Calculated properties

* Ni$_{2}$HgSn (space group P$\bar{6}$m2, no. 187): PBEsol unit cell volume (Z = 3) 202.1 Å³
* Sr$_{3}$BiBr$_{3}$ (space group Pm$\bar{3}$m, no. 221): r²SCAN+rVV10 unit cell volume 266.2 Å³, number of atoms in the cell 7
* K2Si2O5 (space group Cc): PBE0 cell volume (Z = 12) 1691 Å³, volume per atom 15.66 Å³
* ZrNb$_{2}$Se$_{4}$Te$_{2}$ (space group P3m1, no. 156): optB88-vdW volume of the unit cell (9 atoms) 230.8 Å³
* CuCo$_{5}$Ge$_{3}$ (space group P6$_{3}$/mcm, no. 193): PET-OMat-S (machine-learned potential) volume of the unit cell 211.9 Å³, number of formula units Z 2, volume per atom 11.77 Å³
* YSc$_{3}$GaN$_{5}$ (space group Cm, no. 8): PET-OMat-S (machine-learned potential) cell volume V 239.1 Å³, number of formula units Z 2, volume per atom 11.96 Å³
* Pt$_{5}$Ag (space group P$\bar{6}$2m, no. 189): PBEsol unit cell volume 91.92 Å³, number of atoms in the cell 6
* TaMo$_{3}$Au$_{2}$ (space group Amm2, no. 38): r²SCAN+D3(BJ)-ATM+SOC cell volume (Z = 2) 195.4 Å³, volume per atom 16.28 Å³